Computed values

Formula, Symmetry, Case, Theory, Remark, Result
CaSrS₂, #166, mobile holes (h⁺), r²SCAN+SOC, -, 300 K Seebeck coefficient when doped to 1e+18 carriers per cubic centimeter 532 uV/K; 300 K Seebeck coefficient when doped to 1e+19 carriers per cubic centimeter 337 uV/K; 300 K Seebeck coefficient when doped to 1e+20 carriers per cubic centimeter 164 uV/K; 300 K Seebeck coefficient when doped to 1e+21 carriers per cubic centimeter 62 uV/K
PtTeS/MoTeSe heterobilayer, -, -, r²SCAN+rVV10 with HSE06 band edges, this method failed a lab check: barrier for holes, band offset VBM(MoTeSe) − VBM(PtTeS) 0.553 eV
Tc₂NaK₃O₈, #12, -, DFT (r2SCAN), -, net spin moment 0.00 Bohr magnetons per atom
Fm-3m LaBi(100) on F-43m ScPtSb(110), -, -, r²SCAN+rVV10 with HSE06 band edges, this method failed a lab check: a barrier's change between two metals on one substrate, electron barrier height 0.871 eV; hole barrier height -0.0937 eV
SiGe₃O₈, #1, -, DFT (PBEsol), -, low-frequency dielectric constant 4.9
C49 ZrSi₂(010)/monoclinic V₂O₅(001) contact, -, -, r²SCAN+rVV10 with HSE06 band edges, this method failed a lab check: a barrier's change between two metals on one substrate, electron barrier height 0.249 eV; hole barrier height 2.58 eV
Pt₃CdO₆, #65, -, DFT (r2SCAN), -, highest polar LO phonon frequency 695 cm⁻¹
UCsTeO₆, #74, -, DFT (r2SCAN), -, electric field gradient V_zz at Cs 1.56 ×10²¹ V/m²; η_Q(Cs) 0.49; abs(C_Q) for Cs 0.130 MHz; Cs NQR frequency ν_NQR (highest line) 0.027 MHz; electric field gradient V_zz at Te 11.3 ×10²¹ V/m²; η_Q(Te) 0.13
Ru₂Tl₂O₇ pyrochlore, -, -, DFT (r2SCAN), -, compression modulus 174 GPa
ZrS₃/HfNBr heterobilayer, -, -, HSE06 with r²SCAN's spin-orbit shift, -, calculated bandgap of HfNBr 2.972 eV; calculated bandgap of ZrS₃ 2.013 eV
ZnIn2TeS3, P1, -, r²SCAN and r²SCAN+rVV10, -, low-frequency dielectric constant 9.9
breathing pyrochlore Cr₄GaLiO₈, -, -, r²SCAN+U, -, net spin moment 0.00 Bohr magnetons per atom
AlNb₃C₂, #194, -, DFT (r2SCAN), -, ρλ along the worst axis 54.7 ×10⁻¹⁶ Ω m²
promethium sesquioxide, #206, -, DFT (r2SCAN), -, frequency of the strongest IR mode 259 cm⁻¹; IR intensity of the most intense mode 1787 km/mol; total integrated IR intensity 4253 km/mol; highest polar LO phonon frequency 575 cm⁻¹
pyrochlore lutetium digermanate, -, -, DFT (r2SCAN), -, ε_∞ 4.10; ε_0 − ε_∞ 14.2; optical index n 2.02; linear birefringence 0.000; below-gap reflectance 0.115; electronic contribution to the polarizability 14.3 Å³ per formula unit
CaRhAuSi2, I-4m2, -, DFT (r2SCAN), -, g(E_F) 0.57 per eV per atom